We ran DFT (r2SCAN) on Ca2TiIr4Ge3 in P-4m2 and found that its interband ε2 (0.5 eV) is 39, its interband ε2 (0.75 eV) is 26, its interband ε2 (1 eV) is 21, its interband ε2 (1.25 eV) is 19, its interband ε2 (1.5 eV) is 27 and its interband ε2 (2 eV) is 17. We ran r²SCAN+rVV10 on Sb2Se in P21/m and found that its interband ε2 (0.5 eV) is 11, its interband ε2 (0.75 eV) is 17, its interband ε2 (1 eV) is 18, its interband ε2 (1.25 eV) is 19, its interband ε2 (1.5 eV) is 22 and its interband ε2 (2 eV) is 23. We ran DFT (r2SCAN) on BiO₂Sc₂ in I4/mmm and found that its interband ε2 (3 eV) is 7.1 and its interband ε2 (5 eV) is 5.1. We ran DFT (r2SCAN) on MnNi₄Pt in F4̄3m and found that its interband ε2 (3 eV) is 16 and its interband ε2 (5 eV) is 4.6. We ran r²SCAN+rVV10 on AgBr₆K₂Sn in I4/m and found that its interband ε2 (3 eV) is 1.4 and its interband ε2 (5 eV) is 3.9. When AsBaNb in P4/nmm is calculated with r²SCAN+rVV10, the interband ε2 (3 eV) is 12 and the interband ε2 (5 eV) is 7.8. We ran DFT (r2SCAN) on Cu₃Ga₄ in C2/m and found that its interband ε2 (3 eV) is 11 and its interband ε2 (5 eV) is 5.7. When LaScIr2Al in I-4m2 is calculated with DFT (r2SCAN), the interband ε2 (0.5 eV) is 74, the interband ε2 (0.75 eV) is 47, the interband ε2 (1 eV) is 36, the interband ε2 (1.25 eV) is 23, the interband ε2 (1.5 eV) is 15 and the interband ε2 (2 eV) is 18. When Au₃Ca₄Ge in I4/mmm is calculated with DFT (r2SCAN), the interband ε2 (0.5 eV) is 57, the interband ε2 (0.75 eV) is 36, the interband ε2 (1 eV) is 49, the interband ε2 (1.25 eV) is 44, the interband ε2 (1.5 eV) is 25 and the interband ε2 (2 eV) is 7.1. When Rh₃Sm in P6₃/mmc is calculated with DFT (r2SCAN), the interband ε2 (3 eV) is 17 and the interband ε2 (5 eV) is 7.7. When Ga₈Y₃ in C2/m is calculated with DFT (r2SCAN), the interband ε2 (0.5 eV) is 22, the interband ε2 (0.75 eV) is 25, the interband ε2 (1 eV) is 27, the interband ε2 (1.25 eV) is 27, the interband ε2 (1.5 eV) is 27 and the interband ε2 (2 eV) is 26. We ran DFT (r2SCAN) on InLa₅ in P6̄2m and found that its interband ε2 (3 eV) is 9.7 and its interband ε2 (5 eV) is 4.1. When Co₃HTi in Pm3̄m is calculated with DFT (r2SCAN), the interband ε2 (0.5 eV) is 13, the interband ε2 (0.75 eV) is 8.6, the interband ε2 (1 eV) is 13, the interband ε2 (1.25 eV) is 20, the interband ε2 (1.5 eV) is 27 and the interband ε2 (2 eV) is 53. We ran DFT (r2SCAN) on AsC₂InTi₄ in P6̄m2 and found that its interband ε2 (3 eV) is 13 and its interband ε2 (5 eV) is 12. We ran DFT (r2SCAN) on Pd₁₂W in Im3̄ and found that its interband ε2 (3 eV) is 18 and its interband ε2 (5 eV) is 6.0. We ran DFT (r2SCAN) on SrGa in P-1 and found that its interband ε2 (0.5 eV) is 32, its interband ε2 (0.75 eV) is 23, its interband ε2 (1 eV) is 20, its interband ε2 (1.25 eV) is 19, its interband ε2 (1.5 eV) is 21 and its interband ε2 (2 eV) is 18. When As₄Cu₃RhSr₂ in P4̄m2 is calculated with DFT (r2SCAN), the interband ε2 (3 eV) is 8.5 and the interband ε2 (5 eV) is 8.0. When MgZn2-type Ag₂K is calculated with DFT (r2SCAN), the interband ε2 (0.5 eV) is 40, the interband ε2 (0.75 eV) is 12, the interband ε2 (1 eV) is 16, the interband ε2 (1.25 eV) is 14, the interband ε2 (1.5 eV) is 11 and the interband ε2 (2 eV) is 14. When LuHfH4 in P4/mmm is calculated with DFT (r2SCAN), the interband ε2 (3 eV) is 8.6 and the interband ε2 (5 eV) is 7.2. When Al₄CuRhSr₂ in Amm2 is calculated with DFT (r2SCAN), the interband ε2 (0.5 eV) is 77, the interband ε2 (0.75 eV) is 55, the interband ε2 (1 eV) is 30, the interband ε2 (1.25 eV) is 21, the interband ε2 (1.5 eV) is 15 and the interband ε2 (2 eV) is 8.8. When C₂PTa₃ in P6₃/mmc is calculated with DFT (r2SCAN), the interband ε2 (3 eV) is 13 and the interband ε2 (5 eV) is 8.9. When Ge₄Sn₂V₆Y in P6/mmm is calculated with DFT (r2SCAN), the interband ε2 (0.5 eV) is 70, the interband ε2 (0.75 eV) is 56, the interband ε2 (1 eV) is 41, the interband ε2 (1.25 eV) is 31, the interband ε2 (1.5 eV) is 22 and the interband ε2 (2 eV) is 16. When Al₂La₃Sn₄ in C2/m is calculated with DFT (r2SCAN), the interband ε2 (0.5 eV) is 64, the interband ε2 (0.75 eV) is 44, the interband ε2 (1 eV) is 33, the interband ε2 (1.25 eV) is 29, the interband ε2 (1.5 eV) is 29 and the interband ε2 (2 eV) is 19. We ran DFT (r2SCAN) on AgPd₁₄Sn in P4/mmm and found that its interband ε2 (0.5 eV) is 123, its interband ε2 (0.75 eV) is 70, its interband ε2 (1 eV) is 43, its interband ε2 (1.25 eV) is 33, its interband ε2 (1.5 eV) is 27 and its interband ε2 (2 eV) is 17.